First-principles data

| compound | space group | theory | remark | result |
|---|---|---|---|---|
| beryllium telluride (BeTe) | F-43m | PET-OMAD-S (machine-learned potential) | - | unit-cell volume 177.1 Å³; number of atoms in the cell 8; volume per atom 22.13 Å³ |
| TiVP4O14 | P1 | PET-OMat-S (machine-learned potential) | - | volume of the unit cell (20 atoms) 268.8 Å³ |
| NdRu2BeC | Cmcm | DFT (r2SCAN) | - | cell volume (Z = 4) 294.0 Å³ |
| S4SeTe3Zr4 | R3m | PET-MAD-S 1.6 (machine-learned potential) | - | unit cell volume (hexagonal axes) 1003 Å³; number of formula units Z 3; volume per atom 27.87 Å³ |
| Re2FeCu intermetallic | Pmm2 | DFT (PBE) | - | cell volume V 53.52 Å³; number of formula units Z 1 |
| Rb4PdPtCl8 (rubidium palladium platinum chloride) | I4/mmm | DFT (PBEsol) | - | conventional cell volume (28 atoms) 884.9 Å³ |
| HS2V | R3m | CHGNet 0.3.0+D3(BJ) (machine-learned potential) | doubtful: it relaxed to a cell whose proportions differ from the given one's by over 8% | cell volume V (hexagonal axes, Z = 3) 148.0 Å³ |
| Sn2PbSiO8 | Imm2 | DFT (r2SCAN) | - | unit-cell volume (24 atoms) 273.9 Å³ |
| BaLaSi2 (barium lanthanum silicide) | Cmcm | hybrid DFT (HSE06) | - | unit-cell volume 464.2 Å³; number of atoms in the cell 16 |
| Ca4Mg3FeSi8O24 | P1 | r2SCAN+U | - | cell volume V (Z = 1) 442.8 Å³; volume per atom 11.07 Å³ |
| MgIn2SnN4 (magnesium indium tin nitride) | I-4 | DFT (r2SCAN) | - | conventional cell volume 235.7 Å³; number of atoms in the cell 16; volume per atom 14.73 Å³ |
| O4Sc4SeTe | Cmmm | SevenNet-l3i5 (machine-learned potential) | - | cell volume 323.3 Å³; number of atoms in the cell 20; volume per atom 16.17 Å³ |
| Sc6InN7 (scandium indium nitride) | R-3m | DFT (PBEsol) | - | volume of the conventional unit cell (hexagonal axes) 478.3 Å³; number of formula units Z 3; volume per atom 11.39 Å³ |
| SSeTl4 | P-1 | DFT (r2SCAN) | - | volume of the unit cell 195.5 Å³; number of formula units Z 1 |
| NbMnRu2 intermetallic | P4/mmm | hybrid DFT (HSE06) | - | unit cell volume 58.80 Å³; number of formula units Z 1 |
| Ga2SeTe | P3m1 | PBEsol+D3 | - | volume of the unit cell 210.1 Å³; number of formula units Z 2 |
| Pb2MgSnTe4 (lead magnesium tin telluride) | R3m | PET-OMAD-S (machine-learned potential) | - | unit cell volume (hexagonal axes) 742.6 Å³; number of atoms in the cell 24 |
| ZnPbF6 (zinc lead fluoride) | R-3 | PBE0+SOC | - | cell volume V (hexagonal axes) 361.2 Å³; number of atoms in the cell 24 |
| aluminum niobate (AlNbO4) | P-4m2 | DFT (PBE) | - | unit cell volume (Z = 1) 60.31 Å³; volume per atom 10.05 Å³ |
| Sr2SnWO6 (strontium tin tungsten oxide) | P-3 | DFT (r2SCAN) | - | unit-cell volume 308.0 Å³; number of formula units Z 2; volume per atom 15.40 Å³ |
| cadmium germanium phosphide chalcopyrite | - | r2SCAN+SOC | - | unit cell volume (16 atoms) 359.1 Å³; volume per atom 22.45 Å³ |
| Li2GaScO4 (lithium gallium scandium oxide) | C2/m | DFT (PBEsol) | - | unit cell volume 151.3 Å³; number of formula units Z 2; volume per atom 9.454 Å³ |
| Al2BGaSb4 | Amm2 | DFT (r2SCAN) | - | cell volume 422.0 Å³; number of atoms in the cell 16 |
| CrHoO6Te | P-31c | r2SCAN+U+rVV10 | - | unit cell volume 216.5 Å³; number of formula units Z 2 |
| TiRu2RhAl2 | P4mm | PET-OMat-S (machine-learned potential) | - | unit-cell volume (Z = 1) 83.81 Å³ |
| Ag2ZnIn2S5 | Cm | DFT (r2SCAN) | - | unit-cell volume (Z = 2) 469.4 Å³ |
| AuCuSe4SiZn | I-4 | PET-MAD-S 1.6 (machine-learned potential) | - | unit cell volume 358.6 Å³; number of formula units Z 2 |
| AlAs2In2N | P3m1 | hybrid DFT (HSE06) | - | cell volume (6 atoms) 131.7 Å³; volume per atom 21.95 Å³ |
| Ge2SnTe3 | P-3m1 | DFT (PBE) | - | cell volume (6 atoms) 173.9 Å³ |
| TaCo6Ge6 (tantalum cobalt germanide) | P6/mmm | DFT (PBEsol) | - | cell volume (Z = 1) 162.6 Å³ |
| Ir2CuAl4 intermetallic | R-3m | DFT (PBEsol) | - | unit cell volume (hexagonal axes) 306.1 Å³; number of formula units Z 3 |
| Ba2AgO6I | Fm-3m | DFT (PBE) | - | volume of the unit cell (40 atoms) 634.4 Å³; volume per atom 15.86 Å³ |